Calculated properties

Formula; Space group; Method; Result
trigonal silver fulminate (AgCNO); R-3; DFT-HSE06; "calculated minimum direct band gap 4.29 eV; calculated energy gap including spin-orbit interaction 4.27 eV"
monoclinic Ca2NbMoO6; P21/c; DFT-HSE06; calculated minimum direct band gap 2.11 eV
BaAmF5; C2/c; DFT-r2SCAN; "calculated minimum direct band gap 0.92 eV; calculated energy gap including spin-orbit interaction 0.54 eV"
tetragonal CuCd2AlTe4; I-4; DFT-HSE06; "calculated minimum direct band gap 1.79 eV; calculated energy gap including spin-orbit interaction 1.54 eV"